DFT results

| Crystal | Space group | System | Functional | Remark | Result |
|---|---|---|---|---|---|
| Zn2SnF6 | P-31m | holes | r²SCAN + spin-orbit coupling | - | Seebeck coefficient (1e+18 cm⁻³ doping, 600 K) 669 uV/K; Seebeck coefficient (1e+19 cm⁻³ doping, 600 K) 472 uV/K; Seebeck coefficient (1e+20 cm⁻³ doping, 600 K) 278 uV/K; Seebeck coefficient (1e+21 cm⁻³ doping, 600 K) 118 uV/K |
| Na2P2S6 | P21/m | - | DFT (r2SCAN) | - | E above hull 0.0 meV/atom; cohesive energy of the solid 3.36 eV/atom; crystal density 2.07 g/cc |
| PtGeS | Pca21 | - | r²SCAN+rVV10 | - | formation enthalpy -0.69 eV/atom |
| GeSiSeS glass (atomic ratio Ge:Si:Se:S = 38:14:33.1:14.9) | - | - | r²SCAN+D3 | a learned potential made the glass | energy of formation per atom -0.191 eV/atom |
| rubidium magnesium chloride Rb₃MgCl₅ | I4/mcm | - | hybrid DFT (HSE06) | - | calculated Eg^dir 5.93 eV; calculated electronic band gap Eg with SOC included 5.85 eV |
| Si | - | defect pair of P on a lattice site and a Si interstitial | hybrid DFT (HSE06) | P_Si–Si_i(0) has rearranged away from the named sites | spin magnetic moment in the 0 charge state 1 Bohr magnetons |
| LaY₂Pd₉ intermetallic | R-3m | - | DFT (r2SCAN) | - | unscreened Drude ħω_p 3.01 eV; minimum unscreened ħω_p over polarizations 2.66 eV; energy of the lowest plasmon mode 9.20 eV; −ε1/ε2 at 633 nm 0.10; solar absorptance αs (opaque) 41 %; visible light transmittance of a 10 nm film 21 % |
| lanthanum titanium rhodium arsenide La₂TiRh₄As₃ | P-4m2 | - | DFT (r2SCAN) | - | g(EF) 0.62 per eV per atom |
| lithium scandium protactinium sulfide Li₄Sc₃PaS₈ | R-3m | - | DFT (r2SCAN) | - | g(EF) 0.39 per eV per atom |
| Cs₂PtI₆O₁₈ | R-3 | - | DFT (r2SCAN) | - | G 18.4 GPa; tensile modulus 44.8 GPa; lateral contraction ratio ν 0.22; crystal density 5.43 g/cc; bulk modulus 26.1 GPa; universal anisotropic index 0.39 |
| CuAg₁₂Au₃ intermetallic | P4/mmm | - | DFT (r2SCAN) | - | resistivity × MFP, worst axis 10.3 ×10⁻¹⁶ Ω m² |
| nickel selenide NiSe₂ | P6₃/mmc | - | r²SCAN+rVV10 | - | electronic density of states near the Fermi level (within about 0.2 eV) 0.547 states/eV per atom; energy difference ΔE vs. the pyrite-type (Pa-3) polymorph 129.4 meV/atom |
| Fe2Co4GaSi | R-3m | - | DFT (r2SCAN) | - | interband ε2 at 0.5 eV 18; interband ε2 at 0.75 eV 5.7; interband ε2 at 1 eV 2.4; interband ε2 at 1.25 eV 2.1; interband ε2 at 1.5 eV 11; interband ε2 at 2 eV 32 |
| PdAu₆In₂ intermetallic | C2/m | - | DFT (LDA) | - | calculated band gap 0.00 eV |
| tetragonal TeO₂ (110)/cubic PbSe (111) interface | - | - | r²SCAN+rVV10 with HSE06 band edges | - | VBM of TeO₂ relative to PbSe -2.71 eV |
| TlLi₂PSe₄ | I-42m | - | r²SCAN+rVV10 | - | effective mass of electrons 1.10 m0 |
| cesium yttrium mercury bromide CsYHgBr₆ | P312 | - | DFT (r2SCAN) | doubtful | hole effective mass mh* harmonically averaged over directions 4.507 m0 |
| Pm-3m CoGa(110) on Pmmn RuB2(110) | - | - | r²SCAN+rVV10 | - | interface separation energy 3.60 J/m2; minimum interfacial distance 2.03 angstrom; Φ(CoGa) − Φ(RuB₂) -0.386 eV |
| barium strontium magnesium antimonide BaSrMgSb₂ | Cmc2₁ | - | HSE06 + spin-orbit coupling | - | Seebeck coefficient Sa of the undoped material at 600 K -530 uV/K; Seebeck coefficient Sa of the undoped material at 900 K -383 uV/K; intrinsic b-axis thermopower at 900 K -63 uV/K; c-axis Seebeck coefficient αc (undoped, T = 600 K) 374 uV/K; c-axis Seebeck coefficient αc (undoped, T = 900 K) 236 uV/K |
| zirconium aluminum nitride Zr₃Al₃N | Fd-3m | - | DFT (r2SCAN) | - | partial DOS of Zr 4d states at EF per eV and Zr atom 0.76; partial DOS of Al 3p states at EF per eV and Al atom 0.21; partial DOS of N 2p states at EF per eV and N atom 0.12 |
| manganese scandium indium fluoride MnScInF₆ | P312 | - | r²SCAN+U | - | mh (∥ ab) 2.2 m0; m*h,∥c 1.7 m0 |
| RaGdF5 | C2/c | - | DFT (r2SCAN) | - | number of electrons in occupied 5d states per Gd atom 1.0; Gd 5d-band center vs. VBM (occupied states) -2.15 eV; number of electrons in occupied 4f states per Gd atom 7.1; Gd 4f-band center vs. VBM (occupied states) -0.68 eV; number of electrons in occupied 2p states per F atom 5.7; F 2p-band center vs. VBM (occupied states) -1.35 eV |
| cerium cobalt carbide CeCoC₂ | Cc | - | DFT (r2SCAN) | - | partial DOS of Ce 5d states at EF per eV and Ce atom 0.29; partial DOS of Ce 4f states at EF per eV and Ce atom 1.73; partial DOS of Co 3d states at EF per eV and Co atom 0.37; partial DOS of C 2p states at EF per eV and C atom 0.077 |
| zirconium nitride Zr₂N | P-3m1 | - | BEEF-vdW | - | volume 16.5 Å³/atom |